Computed values

At the PBEsol+SOC level, LaB6 (Pm-3m) shows a density of states within about 0.2 eV of the Fermi level of 0.129 states/eV per atom. According to r²SCAN+rVV10, CuInSeS (I212121) has a density of 5.34 g/cm³, an energy above competing phases of 4 meV/atom and a cohesive energy of 3.72 eV/atom. At the hybrid DFT (HSE06) level, wurtzite CdS (P63mc) (at 2 GPa) shows a theoretical band gap of 2.07 eV. When CdS (P63mc) at ambient pressure is measured, the band gap is 2.4 eV (bulk). At the MACE-MPA-0+D3(BJ) (machine-learned potential) level, a sheet of BiSbSe2Te (C2/m) (1 layer) shows a cleavage energy of 0.38 J/m².